Computed values

Task: estimate the r2SCAN+rVV10 result for SiO₂(101) (P4₁2₁2) on top of rhombohedral CaCO₃(10-14).
Answer: work of separation 1.93 J/m², shortest distance across 1.66 Å and interface dipole -0.526 eV

Q: What does r2SCAN+rVV10 give for Ir(111) bonded to W₂C(111) (ζ-Fe2N structure) (remark: this method failed its lab check)?
A: The work of separation is 4.31 J/m², the work of adhesion (at most twice the metal's surface energy) is 4.31 J/m² and the contact angle is 61 degrees.

Task: estimate the r2SCAN+rVV10 result for Ag(111) bonded to YF₃(111) (β-YF3 structure) (remark: this method failed a lab check: a work of adhesion's change between two substrates).
Answer: work of separation 0.46 J/m², work of adhesion (at most twice the metal's surface energy) 0.46 J/m² and contact angle 129 degrees

Q: What does r2SCAN+rVV10 give for tetragonal AgAlTe₂(101) on top of orthorhombic KAs(001)?
A: The work of separation is 0.612 J/m², the shortest distance across is 2.55 Å and the interface dipole is 2.30 eV.

Task: estimate the r2SCAN+rVV10 result for Au(001) bonded to Ta₂O₅(111) (B-type pentoxide structure) (remark: this method failed a lab check: a work of adhesion's change between two substrates).
Answer: work of separation 0.59 J/m², work of adhesion (at most twice the metal's surface energy) 0.59 J/m² and contact angle 125 degrees

Task: estimate the r2SCAN+rVV10 result for hexagonal Zr(10-10) on top of cubic Bi₁₂GeO₂₀(100) (remark: this method failed a lab check: work of separation).
Answer: work of separation 4.09 J/m²

Q: What does r2SCAN+rVV10 give for Cmcm ZrSi2(001) on Pnma Ca2Ge(001) (remark: this method failed a lab check: work of separation)?
A: The work of separation is 1.38 J/m².

Task: estimate the r2SCAN+rVV10 result for P63/mmc Ta2AlC(0001) on P63/mmc Hf(0001).
Answer: work of separation 5.00 J/m², shortest distance across 3.03 Å and contact potential 0.40 eV